Q: What does r2SCAN+rVV10 with HSE06 band edges give for the monoclinic ZnSiO3 (100)/orthorhombic Ge2ON2 (010) heterointerface?
A: The valence offset (film less substrate) is -0.236 eV and the conduction offset (film less substrate) is 0.856 eV.

Task: estimate the r2SCAN+rVV10 with HSE06 band edges result for the GaSe (0001) [P63/mmc]/tetragonal Bi2O2Se (101) heterointerface.
Answer: valence offset (film less substrate) -0.610 eV